{"formula": "La₆SnSb₅", "sg": "#12", "case": "119Sn Mössbauer spectroscopy", "xc": "r2SCAN+rVV10", "δ(Sn) relative to CaSnO₃ or SnO₂ [mm/s]": 2.10, "Mössbauer quadrupole splitting of tin [mm/s]": -0.17}
{"formula": "Ga2Sn", "sg": "P63/mmc", "case": "119Sn Mössbauer spectrum", "xc": "r²SCAN", "δ(Sn) relative to CaSnO₃ or SnO₂ [mm/s]": 3.06, "Mössbauer quadrupole splitting of tin [mm/s]": 0.07}
{"formula": "La₂SnO₂Se₃", "sg": "#62", "case": "119Sn Mössbauer spectroscopy", "xc": "r²SCAN", "δ(Sn) relative to CaSnO₃ or SnO₂ [mm/s]": 1.63, "Mössbauer quadrupole splitting of tin [mm/s]": 1.14, "electric field gradient Vzz at Sn [×10²¹ V/m²]": -13.0, "electric field gradient asymmetry η at the tin nucleus": 0.57}
{"formula": "Zn2Sn2As3N", "sg": "C2", "case": "119Sn Mössbauer spectrum", "xc": "r²SCAN", "δ(Sn) relative to CaSnO₃ or SnO₂ [mm/s]": 1.70, "Mössbauer quadrupole splitting of tin [mm/s]": 0.42, "electric field gradient Vzz at Sn [×10²¹ V/m²]": -4.85, "electric field gradient asymmetry η at the tin nucleus": 0.58}
{"formula": "LuIn₂Sn", "sg": "#123", "case": "119Sn Mössbauer spectroscopy", "xc": "r²SCAN", "δ(Sn) relative to CaSnO₃ or SnO₂ [mm/s]": 2.35, "Mössbauer quadrupole splitting of tin [mm/s]": -1.75, "electric field gradient Vzz at Sn [×10²¹ V/m²]": 21.1, "electric field gradient asymmetry η at the tin nucleus": 0.00}
{"formula": "Pt₂AgSn", "sg": "#225", "case": "119Sn Mössbauer spectroscopy", "xc": "r²SCAN", "δ(Sn) relative to CaSnO₃ or SnO₂ [mm/s]": 1.24, "Mössbauer quadrupole splitting of tin [mm/s]": 0.00}
{"formula": "CsLiSnS₂", "sg": "#12", "case": "119Sn Mössbauer spectroscopy", "xc": "r2SCAN+rVV10", "δ(Sn) relative to CaSnO₃ or SnO₂ [mm/s]": 2.80, "Mössbauer quadrupole splitting of tin [mm/s]": 1.29, "electric field gradient Vzz at Sn [×10²¹ V/m²]": -15.4, "electric field gradient asymmetry η at the tin nucleus": 0.25}
{"formula": "La₃Au₉Sn₂", "sg": "#71", "case": "119Sn Mössbauer spectroscopy", "xc": "r²SCAN", "δ(Sn) relative to CaSnO₃ or SnO₂ [mm/s]": 2.01, "Mössbauer quadrupole splitting of tin [mm/s]": -0.87, "electric field gradient Vzz at Sn [×10²¹ V/m²]": 10.3, "electric field gradient asymmetry η at the tin nucleus": 0.31}